| Compound | Symmetry | Theory | Remark | Result |
|---|---|---|---|---|
| SrPb2F6 (strontium lead fluoride) | Immm, #71 | r2SCAN+rVV10 | - | unit cell volume (18 atoms) 300.3 Å³ |
| GaAl2N3 (gallium aluminum nitride) | Cc, #9 | GGA-PBEsol | - | unit cell volume 258.5 Å³; number of formula units Z 4 |
| Zr-Ag compound ZrAg2 | I4/mmm, #139 | rVV10 | - | unit cell volume (6 atoms) 117.4 Å³; volume per atom 19.56 Å³ |
| SnCd4Se2Te3 | R3m | HSE | - | unit cell volume (hexagonal axes) 798.0 Å³; number of formula units Z 3 |
| Heusler SnFe2V | - | GGA-PBEsol | not the ground state | unit cell volume (Z = 4) 205.5 Å³ |
| Mg3SeTe2 | P3m1, #156 | GGA-PBEsol | - | unit cell volume (Z = 2) 370.0 Å³ |
| SrMg5Ge2 (strontium magnesium germanide) | Immm, #71 | r²SCAN | - | unit cell volume 374.2 Å³; number of formula units Z 2 |
| Cu-Au-In compound CuAu8In2 | C2/m, #12 | r²SCAN | - | unit cell volume (Z = 2) 391.6 Å³ |
| Pd-Cu compound Pd4Cu3 | R3, #146 | GGA-PBEsol | - | unit cell volume (hexagonal axes, Z = 3) 279.3 Å³; volume per atom 13.30 Å³ |
| Fe9Cu16Si7Se32 | C2, #5 | r²SCAN | - | unit cell volume 2694 Å³; number of formula units Z 2 |
| YMo16O44 | P1 | r2SCAN+U | - | unit cell volume 952.8 Å³; number of atoms in the cell 61 |
| Rh2Cu3Pt3 | C222 | r2SCAN+SOC | - | unit cell volume 217.9 Å³; number of formula units Z 2 |
| Na4AuBiS4 (sodium gold bismuth sulfide) | C2/m, #12 | PET-MAD-S 1.6 (machine-learned potential) | - | unit cell volume (Z = 2) 489.3 Å³ |
| BaCu2InSn | I-4m2 | HSE | - | unit cell volume 241.7 Å³; number of atoms in the cell 10; volume per atom 24.17 Å³ |
| GeB2O5 | P1, #1 | r2SCAN+rVV10 | - | unit cell volume (8 atoms) 100.9 Å³; volume per atom 12.61 Å³ |
| Mg4Te3Se | P-43m, #215 | GGA-PBEsol | - | unit cell volume 251.5 Å³; number of atoms in the cell 8 |
| GePS | P222_1, #17 | r2SCAN+D4 | - | unit cell volume (12 atoms) 276.5 Å³; volume per atom 23.04 Å³ |
| Mg3TeSe2 | Immm, #71 | GGA-PBEsol | - | unit cell volume 264.9 Å³; number of atoms in the cell 12 |
| Fr3VCl6·4H2O | Immm | r2SCAN+U | - | unit cell volume (Z = 2) 939.8 Å³; volume per atom 21.36 Å³ |
| MgSiO3 | Cm, #8 | SevenNet-l3i5+D3(BJ) (machine-learned potential) | - | unit cell volume (Z = 4) 194.7 Å³ |
| inverse Heusler RuMn2Si | - | PET-OMat-S (machine-learned potential) | - | unit cell volume 192.7 Å³; number of formula units Z 4 |
| ZnTe | P-3m1 | r2SCAN+rVV10 | - | unit cell volume (Z = 2) 113.0 Å³ |
| MgK2GeTe4 | I-42m, #121 | vdW-DF-cx | - | unit cell volume (16 atoms) 515.4 Å³ |
| V3Mo3SnSi (vanadium molybdenum tin silicide) | R3, #146 | GGA-PBE | - | unit cell volume (hexagonal axes) 357.6 Å³; number of atoms in the cell 24 |
| Y5Co3 | Cmcm | r²SCAN | - | unit cell volume (32 atoms) 763.8 Å³ |
| Pt-Ni-Al compound PtNiAl2 | P4/mmm, #123 | r²SCAN | - | unit cell volume (Z = 1) 52.26 Å³ |
| SnTl2Cl4F2 | C2/m, #12 | HSE06+D3 | - | unit cell volume 490.3 Å³; number of formula units Z 2; volume per atom 27.24 Å³ |
| Cs-Au-Hg compound CsAuHg | F-43m, #216 | GGA-PBE | - | unit cell volume 639.5 Å³; number of atoms in the cell 12 |
| Cd(OH)2 | P-3m1 | r2SCAN+rVV10 | - | unit cell volume (Z = 1) 48.50 Å³ |
| Ba3RuO5 (barium ruthenium oxide) | Pnnm, #58 | r²SCAN | - | unit cell volume (Z = 4) 599.8 Å³ |
| L12 Pt3Tm | - | rVV10 | - | unit cell volume 70.72 Å³; number of atoms in the cell 4 |
| Cd4MgSe2Te3 | R3m, #160 | HISS | - | unit cell volume (hexagonal axes, 30 atoms) 957.2 Å³; volume per atom 31.91 Å³ |